Computed values

bismuth diselenide in C2/m (T = 300 K) was studied in r2SCAN+rVV10, where its median phonon group velocity (heat-carrying modes, κ_max direction) equals 1.3 km/s and its median relaxation time τ of the heat carriers in the direction of maximum thermal conductivity equals 11 ps. Within r2SCAN+rVV10, RhTe2/single-layer WSSe (Se side down) is found to have a rigid work of separation of 0.304 J/m², a vertical distance between the monolayer and the surface of 3.51 Å, a contact work function of 5.198 eV and a change in vacuum level upon adsorption of the 2D material of 0.288 eV. Within r2SCAN meta-GGA, Mg2RhIn3 in Pmma is found to have a K0 of 60 GPa. In2Ge2S7 in Fd-3m (at 8 GPa) was studied in DFT (PBEsol), where its volume per atom equals 18.7 Å³/atom. Within r2SCAN meta-GGA, gallium sesquisulfide in Imm2 (T = 300 K) is found to have a frequency below which phonons contribute 50% of κL of 57 cm^-1 and a frequency below which phonons contribute 90% of κL of 121 cm^-1. Bi2 Cs1 Rb1 Sr2 in P4mm was studied in r2SCAN+rVV10, where its shortest Sr–Bi distance equals 3.37 Å, its shortest Rb–Bi distance equals 3.76 Å and its shortest Cs–Bi distance equals 3.80 Å. In2 Mg3 Sn3 in C2 was studied in r2SCAN meta-GGA, where its volume per atom equals 25.0 Å³/atom. Co3 Ni7 in C2/m was studied in r2SCAN meta-GGA, where its spontaneous magnetization equals 1.19 T and its electron spin polarisation at εF equals -70 %. Li8TaNb7O24 in R3 was studied in r2SCAN meta-GGA, where its elastic tensor component C15 equals 0.2 GPa. B4 Ca2 Ni2 Rh3 in Fmmm was studied in r2SCAN meta-GGA, where its shortest Rh–B distance equals 2.08 Å, its shortest Ni–B distance equals 2.10 Å and its shortest Ca–B distance equals 2.92 Å. F on the Te site in Ag1 In1 Te4 Zn2 in I-42m was studied in r2SCAN+rVV10 with HSE06 band edges, where its charge-state transition level (−/+) referenced to the VBM equals 0.71 eV and its charge-state transition level (−/+) under the CBM equals 0.82 eV. The (100) surface plane of Li1 Na2 P1 Se4 in I-4 (3.6 Å thick film) was studied in PET-OMAD-S+D3(BJ) (machine-learned potential), where its E_surf equals 0.48 J/m². C on the N site in a-Al50N50 (arithmetic mean over sites) was studied in HSE06 hybrid DFT (remark: this method failed its lab check in oxides; a learned potential made the glass), where its charge-state transition level (+/2+) referenced to the VBM equals 0.71 eV, its charge-state transition level (+/2+) under the CBM equals 2.81 eV, its charge-state transition level (0/+) referenced to the VBM equals 1.43 eV, its charge-state transition level (0/+) under the CBM equals 2.08 eV, its charge-state transition level (−/0) referenced to the VBM equals 1.41 eV and its charge-state transition level (−/0) under the CBM equals 2.11 eV. Within r2SCAN meta-GGA, InCm2SbO7 in Imma is found to have an In 5s orbital occupancy per atom of 0.5, a mean energy of the filled indium 5s states measured from the valence band edge of -5.37 eV, an In 5p orbital occupancy per atom of 0.7, a mean energy of the filled indium 5p states measured from the valence band edge of -3.81 eV, an occupation number n_6d per Cm atom of 1.1 and a centroid of the occupied Cm 6d PDOS (VBM set to zero) of -3.48 eV. SnV(PO4)2 in P21/m was studied in r2SCAN+U, where its Curie–Weiss θ equals -12 K. a-La0.4Zr0.32Hf0.28O1.265N0.357 was studied in r2SCAN+rVV10 (remark: a learned potential made the glass), where its volumetric mass density equals 6.747 g/cc, its elastic modulus (E) equals 100.532 GPa, its avg. CN of cations equals 6.075, its average bond length d_avg equals 2.280 Å and its ΔEf equals -3.229 eV atom⁻¹. Y on the Zr site in O12 Y4 Zr3 in P-1 (Wyckoff position 2i (0.15, 0.6, 0.33)) was studied in DD-RSH-CAM, where its charge-state transition level (−/+) referenced to the VBM equals 1.82 eV and its charge-state transition level (−/+) under the CBM equals 5.34 eV. Within r2SCAN+rVV10, aluminum monoselenide in P63mc (T = 600 K) is found to have a percentage ratio of third-order to harmonic forces under classical thermal sampling of 24, a 100 × τ_4ph⁻¹/τ_total⁻¹ for heat-carrying modes of 22 and a percentage of lattice thermal conductivity from wave-like tunnelling of 1. Ru1 Sc1 Y2 in Pnma was studied in r2SCAN meta-GGA, where its Y 4d PDOS at EF (states/eV/Y atom) equals 0.52, its Sc 3d PDOS at EF (states/eV/Sc atom) equals 0.56 and its Ru 4d PDOS at EF (states/eV/Ru atom) equals 0.19. Within r2SCAN+rVV10, the 57Fe Mössbauer spectrum of Tl2SrFeCl6 in P21/c is found to have an isomer shift at Fe nuclei relative to bcc Fe of 1.06 mm/s, an iron quadrupole splitting Δ of 3.21 mm/s, a Vzz(Fe) of 19.3 ×10²¹ V/m², an EFG asymmetry parameter η at the Fe site of 0.05 and a spin magnetic moment in the Fe atomic sphere of 3.56 μB. MgIn2GeN4 in I-42m was studied in r2SCAN meta-GGA, where its shear modulus μ equals 70 GPa and its elastic modulus (E) equals 181 GPa. the Li3PO4(110)/Cd(0001) interface was studied in r2SCAN+rVV10 (remark: this method failed a lab check: a work of adhesion's change between two substrates), where its work of separation equals 0.31 J/m², its W_adh (upper limit 2 × metal surface energy) equals 0.31 J/m² and its wetting angle θ equals 109 °. Within GW (G₀W₀@r2SCAN), B6 Ba3 O16 Si2 in P-1 is found to have a calculated energy band gap of 8.68 eV. Within DFT (PBEsol), Bi3 Co1 La2 Rh4 in P-4m2 is found to have a density of states within about 0.2 eV of the Fermi energy of 0.816 states/eV per atom, a Voigt–Reuss–Hill shear modulus of 28.06 GPa, a Young's modulus (Voigt–Reuss–Hill average) of 78.06 GPa, a second-order elastic constant C11 of 153.8 GPa, a second-order elastic constant C12 of 82.13 GPa and a second-order elastic constant C13 of 112.8 GPa.